Calculated properties

r2SCAN+rVV10 with HSE06 band edges run on Cu3TaSe4(110) on YFeO3(001) finished: VBO (Cu3TaSe4 relative to YFeO3) = 1.12 eV, CBO (Cu3TaSe4 relative to YFeO3) = -0.12 eV